Calculations on MgPd3Al6 [P21/m] with r2SCAN yield an EFG tensor eigenvalue V<sub>zz</sub> for Mg of -1.43 ×10²¹ V/m², a (V<sub>xx</sub> − V<sub>yy</sub>)/V<sub>zz</sub> at the Mg site of 0.04, a Mg NQCC (absolute value) of 6.90 MHz and a highest pure quadrupole resonance frequency of magnesium of 2.07 MHz.
With AMSET (on r2SCAN's bands), we obtain for AlScTe<sub>3</sub> [Cmc2<sub>1</sub>] an electron mobility in the cell of 45.0 cm²/(V s) and a hole drift mobility in the PV cell of 112.6 cm²/(V s).